Computed values

When Ir2 Li5 Sc1 (I-42d, tetragonal) is calculated with r2SCAN meta-GGA, the total spin moment is 0.00 μB per formula unit. When Mn1 O4 Pt1 (P21212, orthorhombic) is calculated with r²SCAN+U, the total spin moment is 0.00 μB per formula unit. We ran r²SCAN+rVV10 on Cs2 S4 Sb1 Se1 V1 (Pnma, orthorhombic) and found that its total spin moment is 0.00 μB per formula unit. We ran r2SCAN meta-GGA on Ni1 Se1 Si1 (P213, cubic) and found that its total spin moment is 0.00 μB per formula unit. We ran DFT-LDA on Re1 S4 Sn1 (P3m1, trigonal) (remark: another spin order may be lower) and found that its total spin moment is 0.78 μB per formula unit. We ran DFT (PBEsol) on Ti8N5 (P-4m2) and found that its total spin moment is 0.00 μB per formula unit. We ran r²SCANh on MgS (P42/mnm) and found that its total spin moment is 0.00 μB per formula unit. When Co1 Ga3 O6 (R3, rhombohedral) is calculated with PBE+U, the total spin moment is 0.00 μB per formula unit. When hexagonal perovskite Ba5Ta4O15 is calculated with r2SCAN meta-GGA, the total spin moment is 0.00 μB per formula unit. We ran r2SCAN meta-GGA on Li2FeH6 (Imm2) and found that its total spin moment is 0.00 μB per formula unit. When K1 O8 P2 Sb1 (R-3, rhombohedral) is calculated with r2SCAN meta-GGA, the total spin moment is 0.00 μB per formula unit. When B2 NiGa (Pm-3m, cubic) is calculated with DFT (PBEsol), the total spin moment is 0.00 μB per formula unit. We ran r2SCAN meta-GGA on SrTi(BO3)2 (P-31c) and found that its total spin moment is 0.00 μB per formula unit. When N8 Sc1 Si2 Ti4 (R-3m, rhombohedral) is calculated with r2SCAN meta-GGA, the total spin moment is 0.00 μB per formula unit. We ran r²SCAN+U on Rb2NiPdCl6 (Fm-3m) and found that its total spin moment is 0.00 μB per formula unit. When Cr2TiO6 (C2/c) is calculated with DFT (PBE), the total spin moment is 4.00 μB per formula unit. We ran DFT-LDA on Fe1 Ga1 Zn1 (Pmmm, orthorhombic) (remark: another spin order may be lower) and found that its total spin moment is 1.02 μB per formula unit. When TaMoO (C2) is calculated with r2SCAN meta-GGA, the total spin moment is 0.00 μB per formula unit. When Ag2 Ba1 Cu1 O8 V2 (P-1, triclinic) is calculated with r2SCAN meta-GGA, the total spin moment is 0.00 μB per formula unit. We ran r²SCAN0 on Ca24 Hg1 Mg7 O32 (Fmmm, orthorhombic) and found that its total spin moment is 0.00 μB per formula unit. We ran r²SCAN+U on O4 P1 Sc1 (Cmcm, orthorhombic) and found that its total spin moment is 0.00 μB per formula unit. We ran r2SCAN meta-GGA on Al2 Co1 Gd1 (Cmcm, orthorhombic) and found that its total spin moment is 7.37 μB per formula unit. We ran HSE06 hybrid DFT on MnPd4Pt (C2/m) (remark: not the ground state) and found that its total spin moment is 6.05 μB per formula unit. When MgNb2Si (Pmc21) is calculated with r2SCAN meta-GGA, the total spin moment is 0.00 μB per formula unit. We ran DFT (PBE) on Cd2 Mn2 O7 (Fd-3m, cubic) (remark: another spin order may be lower) and found that its total spin moment is 4.00 μB per formula unit. We ran r2SCAN meta-GGA on Fe2 Ta1 (Fd-3m, cubic) and found that its total spin moment is 4.16 μB per formula unit. When Fe4 La1 Ni5 Y2 (C2, monoclinic) is calculated with BEEF-vdW (remark: another spin order may be lower), the total spin moment is 9.79 μB per formula unit. When K2 Se3 Sn1 (Cmc21, orthorhombic) is calculated with r²SCAN+rVV10, the total spin moment is 0.00 μB per formula unit. We ran r2SCAN meta-GGA on Ag2 Cu2 Fe5 Na1 Se10 (P2, monoclinic) and found that its total spin moment is 0.00 μB per formula unit. We ran r²SCANh on Ba3 O8 Ta2 (R-3m, rhombohedral) and found that its total spin moment is 0.00 μB per formula unit. When Co2 Ir1 Ru1 (P4/mmm, tetragonal) is calculated with DFT (PBEsol) (remark: another spin order may be lower), the total spin moment is 2.11 μB per formula unit. We ran r2SCAN meta-GGA on Nb1 O5 V1 (P4/n, tetragonal) and found that its total spin moment is 0.00 μB per formula unit.